First-principles data

Task: estimate the r2SCAN result for LiMg2ScS4 (P2/m).
Answer: E_hull 35 meV per atom, crystal binding energy relative to isolated atoms 4.42 eV atom⁻¹ and density 2.69 g/cm³

Task: estimate the r2SCAN result for EuNi5P3 (Cmcm, orthorhombic).
Answer: largest spin magnetic moment in an atom-centered sphere 6.70 μ_B

Task: estimate the PET-MAD-S 1.6 (machine-learned potential) result for Hg2Mg2Se3Te (P-4m2, tetragonal) (-0.8% (100) biaxial strain).
Answer: wavenumber of the lowest-lying optical phonon at the Brillouin zone centre (negative if imaginary) 17.55 cm-1

Q: What does HSE06 give for O12Ra4SnTi2Zr (R3m, rhombohedral)?
A: The formation energy is -2.91 eV atom⁻¹.

Task: estimate the r2SCAN result for Co6LaSi6 (P6/mmm, hexagonal).
Answer: reflection dip wavelength λ_dip 620 nm and dip reflectivity R_dip 37 %

Q: What does r2SCAN give for high-temperature tetragonal La2NiO4?
A: The theoretical lowest direct bandgap is 1.47 eV.

Task: estimate the r2SCAN result for NiRhSb2Ti2 (R3m, rhombohedral).
Answer: density 7.63 g/cm³

Task: estimate the r2SCAN+U result for Li3Ni2F7 (Cmc21).
Answer: formation energy -2.72 eV atom⁻¹

Q: What does r2SCAN give for a self-trapped hole polaron in O6SnTi2 (P-31m, trigonal)?
A: The trapping energy is 0.49 eV, the trap level above the valence band edge is 1.51 eV, the lattice distortion energy is 1.02 eV and the hopping energy barrier E_hop is 0.08 eV.

Task: estimate the WC result for CsCl-type AlPd.
Answer: theoretical bandgap energy 0.00 eV

Q: What does r2SCAN give for AlCu2Zn (Pmm2, orthorhombic)?
A: The average interband dielectric loss factor ε″ over the 800–2500 nm band is 22.

Q: What does HSE06 give for AgBiPdF6 (P42nm)?
A: The theoretical bandgap energy is 3.06 eV.